Simulation summary

| compound | symmetry | case | functional | remark | result |
|---|---|---|---|---|---|
| MgO | - | Pd_i defect | r2SCAN with HSE06 band edges | - | E_ZPL (electron capture, initial charge +1) 3.42 eV |
| Ta2V2AlSn | C2/m | - | r2SCAN+D3(BJ) | - | cell volume per atom 16 Å³/atom |
| ilmenite-type ZnTiO3 | R-3 | +1.5% axial strain in the [0001] direction | r2SCAN+D3(BJ)-ATM | - | minimum optical phonon frequency ω_min at the Γ point (imaginary modes negative) 136.4 1/cm; mean high-frequency relative permittivity 5.294; zero-frequency electronic refractive index (directional average) 2.301; double refraction (ne − no) -0.211 |
| K3Bi2(PO4)3 | C2/c | - | r2SCAN | - | bulk modulus B 55 GPa |
| SrCaAuAl | Amm2 | - | r2SCAN | - | L* (CIELAB colour) 81; a* 3; CIELAB yellow-blue coordinate b* 10; chroma C* 11 |
| rhombohedral KLuS2(10-14) covered by inverse perovskite Ti3InN(110) | - | - | r2SCAN+rVV10 | this method failed a lab check: work of separation | work of separation W_sep 1.90 J m-2 |
| KNd2CuS4(0 0 1) slab | Cmcm | top layer S, then Nd, from the bulk band edges | HSE06 | 4f levels left out | surface electron affinity 3.9 eV |
| Ag6Al(11-20) slab | R-3 | 7.6-Å-thick slab | r2SCAN | - | workfunction 4.1 eV |